1. NbVFe2Sb2 in P-4m2: DFT-PBEsol mass density 8.441 g cm⁻³, mean nearest-neighbour (NN) spacing 2.511 Å, mean Nb–neighbor distance (4 nearest neighbors) 2.534 Å, mean V–neighbor distance (4 nearest neighbors) 2.500 Å